Q: What does PBEsol+DMFT give for Hf₂VS₂Se₄ in P3̄m1 (+0.8% uniaxial strain along [0001])?
A: The maximum PM-phase persistent d-shell moment is 0.988 Bohr magnetons, the largest instantaneous d-shell magnetic moment is 1.990 Bohr magnetons and the quasiparticle mass enhancement factor m*/mb is 1.955.

Q: What does r2SCAN give for La5Si3 on Si(001), with segregated Sb?
A: The interfacial energy is -0.11 J/m².